Calculated properties

Within r2SCAN, Ba2Au12Al7 [#174] is found to have an energy above hull of 83 meV/atom, a cohesive energy of 3.85 eV/atom, a states at Fermi level of 0.31 per eV per atom, an unenhanced Sommerfeld coefficient of 15.3 mJ/(mol K²), a density of 11.55 g/cm³ and a formation energy with spin-orbit coupling of -0.515 eV/atom.
Zr2NiC [#63] was studied in r2SCAN, where its energy above hull equals 37 meV/atom, its cohesive energy equals 6.62 eV/atom, its states at Fermi level equals 0.44 per eV per atom, its unenhanced Sommerfeld coefficient equals 4.20 mJ/(mol K²) and its density equals 7.03 g/cm³.
Within r2SCAN, ScPt6Sb [#123] is found to have an energy above hull of 60 meV/atom, a cohesive energy of 5.74 eV/atom, a states at Fermi level of 0.40 per eV per atom, an unenhanced Sommerfeld coefficient of 7.52 mJ/(mol K²), a density of 17.16 g/cm³ and a formation energy with spin-orbit coupling of -0.618 eV/atom.
Within r²SCAN+rVV10, Tl2HgSnSe4 [#121] is found to have an isochoric heat capacity (50 K) of 119.2 J/(mol K), an isochoric heat capacity (100 K) of 164.8 J/(mol K), an isochoric heat capacity (200 K) of 188.8 J/(mol K), an isochoric heat capacity (298 K) of 194.4 J/(mol K), an isochoric heat capacity (600 K) of 198.4 J/(mol K) and an isochoric heat capacity (1000 K) of 199.2 J/(mol K).
Within r²SCAN+rVV10, HgSe [#136] is found to have an energy above hull of 71 meV/atom, a cohesive energy of 1.91 eV/atom, a states at Fermi level of 0.006 per eV per atom, an unenhanced Sommerfeld coefficient of 0.026 mJ/(mol K²), a density of 7.60 g/cm³ and a formation energy with spin-orbit coupling of -0.195 eV/atom. In experiments on HgSe (F-43m), the cohesive energy is 1.82 eV per atom (298 K) and the formation enthalpy is -59.5 kJ/mol (298 K). In experiments on HgSe (tiemannite, F-43m), the density is 8.26 g/cm³ (given as specific gravity of mineral).
SrCu2SiS4 [I-42m] was studied in r2SCAN, where its vibrational entropy (50 K) equals 34.4 J/(mol K), its vibrational entropy (100 K) equals 94.4 J/(mol K), its vibrational entropy (200 K) equals 189.6 J/(mol K), its vibrational entropy (298 K) equals 257.6 J/(mol K), its vibrational entropy (600 K) equals 388.0 J/(mol K) and its vibrational entropy (1000 K) equals 488.0 J/(mol K).
Within LDA, PdSn2 [#225] is found to have a lowest optical phonon at the zone centre (negative if imaginary) of 135.2 cm⁻¹, a mean linear thermal expansion coefficient at 300 K of 12.84 10⁻⁶/K, a mean Grüneisen parameter at 300 K of 2.090, a heat capacity at constant pressure at 300 K of 75.33 J/(mol K) and an entropy at 298.15 K of 125.85 J/(mol K).
Within PBEsol+DMFT, the (001) surface of Ni5Cu4 [I4/mmm] (3.5 Å film) is found to have an electronic heat capacity coefficient γ of 260.55 mJ/(mol K²).
Within r2SCAN, V3CrPt12 [P4/mmm] is found to have an energy above hull of 0.0 meV/atom, a cohesive energy of 5.84 eV/atom, a states at Fermi level of 0.96 per eV per atom, an unenhanced Sommerfeld coefficient of 36.3 mJ/(mol K²), a density of 17.86 g/cm³ and a formation energy with spin-orbit coupling of -0.472 eV/atom.
Mg4RhNi(110) surface [#123] (4.4 Å thick film) was studied in PBEsol+DMFT, where its electronic heat capacity coefficient γ equals 9.570 mJ/(mol K²).
Within PBEsol+DMFT, Ba2CoNiGa4 [#2] is found to have an electronic heat capacity coefficient γ of 17.736 mJ/(mol K²).
FeCu2Al4 [#166] was studied in PBEsol+DMFT, where its electronic heat capacity coefficient γ equals 7.021 mJ/(mol K²).
Within r2SCAN, YNp5P6 [#12] is found to have an energy above hull of 0.0 meV/atom, a cohesive energy of 5.46 eV/atom, a states at Fermi level of 0.23 per eV per atom, an unenhanced Sommerfeld coefficient of 6.5 mJ/(mol K²), a density of 8.48 g/cm³ and a formation energy with spin-orbit coupling of -1.570 eV/atom.
Au5Ga2Sb2 [#2] was studied in r2SCAN, where its energy above hull equals 66 meV/atom, its cohesive energy equals 3.16 eV/atom, its states at Fermi level equals 0.35 per eV per atom, its unenhanced Sommerfeld coefficient equals 7.38 mJ/(mol K²), its density equals 12.27 g/cm³ and its formation energy with spin-orbit coupling equals -0.061 eV/atom.
Ba3B2Se6 [#12] was studied in r²SCAN+rVV10, where its isochoric heat capacity (50 K) equals 124 J/(mol K), its isochoric heat capacity (100 K) equals 185 J/(mol K), its isochoric heat capacity (200 K) equals 226 J/(mol K), its isochoric heat capacity (298 K) equals 244 J/(mol K), its isochoric heat capacity (600 K) equals 264 J/(mol K) and its isochoric heat capacity (1000 K) equals 271 J/(mol K).
Within r2SCAN, SrCaGe3 [Cmcm] is found to have an energy above hull of 46 meV/atom, a cohesive energy of 3.70 eV/atom, a states at Fermi level of 0.32 per eV per atom, an unenhanced Sommerfeld coefficient of 3.75 mJ/(mol K²) and a density of 4.50 g/cm³.
HfRuGe2 [#55] was studied in r2SCAN, where its energy above hull equals 35 meV/atom, its cohesive energy equals 5.68 eV/atom, its states at Fermi level equals 0.36 per eV per atom, its unenhanced Sommerfeld coefficient equals 3.44 mJ/(mol K²), its density equals 10.95 g/cm³ and its formation energy with spin-orbit coupling equals -0.575 eV/atom.
Within r2SCAN, Fe74Si10B16 metallic glass (at.%) (remark: a learned potential made the glass) is found to have a vibrational entropy at 300 K of 2.98 k_B per atom and a zero-point energy of 48.8 meV/atom.
Within r2SCAN, TaB2 [#141] is found to have an isochoric heat capacity (50 K) of 7.5 J/(mol K), an isochoric heat capacity (100 K) of 18.6 J/(mol K), an isochoric heat capacity (200 K) of 35.7 J/(mol K), an isochoric heat capacity (298 K) of 49.5 J/(mol K), an isochoric heat capacity (600 K) of 66.6 J/(mol K) and an isochoric heat capacity (1000 K) of 71.7 J/(mol K). Measurements on TaB2 (AlB2 type, P6/mmm) find a heat capacity of 48.12 J/(mol K).
Within PET-OMAD-S (machine-learned potential), CaO [#194] is found to have an entropy at 298.15 K of 40.54 J/(mol K). Experimentally, CaO (Fm-3m) has a standard entropy of 39.75 J/(mol K).
Within r2SCAN, La2Pt5Ge [#8] is found to have an energy above hull of 74 meV/atom, a cohesive energy of 6.03 eV/atom, a states at Fermi level of 0.40 per eV per atom, an unenhanced Sommerfeld coefficient of 7.52 mJ/(mol K²), a density of 12.98 g/cm³ and a formation energy with spin-orbit coupling of -0.964 eV/atom.
Within r²SCAN+rVV10, Sr2GaGeTe5 [Cmc21] is found to have an energy above hull of 61 meV/atom, a cohesive energy of 3.59 eV/atom, a states at Fermi level of 0.34 per eV per atom, an unenhanced Sommerfeld coefficient of 7.20 mJ/(mol K²), a density of 5.58 g/cm³ and a formation energy with spin-orbit coupling of -0.972 eV/atom.
Within r²SCAN, harmonic, Ba3In2O6 [R-3c] is found to have a ratio of the lowest phonon gap's upper edge to its lower (1 if there is no gap) by r2SCAN of 1, a zero-point energy by r2SCAN of 44.6 meV per atom and a vibrational entropy at 298 K by r2SCAN of 309 J/(mol K).
Within r2SCAN, SrPd4Si4 [#87] is found to have an energy above hull of 14 meV/atom, a cohesive energy of 4.75 eV/atom, a states at Fermi level of 0.14 per eV per atom, an unenhanced Sommerfeld coefficient of 2.97 mJ/(mol K²) and a density of 6.48 g/cm³.
Within r2SCAN, SrAl4 [#139] is found to have a vibrational entropy (50 K) of 12.0 J/(mol K), a vibrational entropy (100 K) of 43.5 J/(mol K), a vibrational entropy (200 K) of 103.0 J/(mol K), a vibrational entropy (298 K) of 146.5 J/(mol K), a vibrational entropy (600 K) of 229.0 J/(mol K) and a vibrational entropy (1000 K) of 292.0 J/(mol K).
GaSb was studied in PET-OMAD-S (machine-learned potential), where its mean linear thermal expansion coefficient at 300 K equals 6.646 10⁻⁶/K, its mean Grüneisen parameter at 300 K equals 0.689, its heat capacity at constant pressure at 300 K equals 47.88 J/(mol K) and its entropy at 298.15 K equals 78.66 J/(mol K). Experiment gives it a linear thermal expansion coefficient of 6.1 10⁻⁶/K (cubic, single crystal, 300 K), a Grüneisen parameter of 0.75 (high-temperature value, thermal expansion), a heat capacity of 48.5 J/(mol K) (298.15 K) and a standard entropy of 76.1 J/(mol K) (298 K).
BaInTe2 [#14] was studied in r²SCAN+rVV10, where its energy above hull equals 134 meV/atom, its cohesive energy equals 3.61 eV/atom, its states at Fermi level equals 0.11 per eV per atom, its unenhanced Sommerfeld coefficient equals 1.04 mJ/(mol K²), its density equals 5.22 g/cm³ and its formation energy with spin-orbit coupling equals -1.137 eV/atom.
Within r2SCAN, CdAsP [I212121] is found to have a vibrational entropy (50 K) of 15.9 J/(mol K), a vibrational entropy (100 K) of 39.9 J/(mol K), a vibrational entropy (200 K) of 77.7 J/(mol K), a vibrational entropy (298 K) of 104.1 J/(mol K), a vibrational entropy (600 K) of 154.2 J/(mol K) and a vibrational entropy (1000 K) of 191.7 J/(mol K).
Cs2HoNp3O12 [#166] was studied in r2SCAN (remark: 4f levels left out), where its energy above hull equals 8 meV/atom, its states at Fermi level equals 0.75 per eV per atom, its unenhanced Sommerfeld coefficient equals 31.9 mJ/(mol K²), its density equals 6.55 g/cm³ and its net moment without 4f moments equals 2 μB per formula unit.
ZrRuSi4C6 [#25] was studied in PBEsol+DMFT, where its electronic heat capacity coefficient γ equals 5.06 mJ/(mol K²).
Th2PaPuSe4 [#10] was studied in r²SCAN+rVV10, where its energy above hull equals 31 meV/atom, its cohesive energy equals 5.94 eV/atom, its states at Fermi level equals 0.74 per eV per atom, its unenhanced Sommerfeld coefficient equals 13.92 mJ/(mol K²), its density equals 10.34 g/cm³ and its formation energy with spin-orbit coupling equals -1.660 eV/atom.
LaY2AlN [#123] was studied in r2SCAN, where its energy above hull equals 65 meV/atom, its cohesive energy equals 5.06 eV/atom, its states at Fermi level equals 0.41 per eV per atom, its unenhanced Sommerfeld coefficient equals 4.85 mJ/(mol K²) and its density equals 5.08 g/cm³.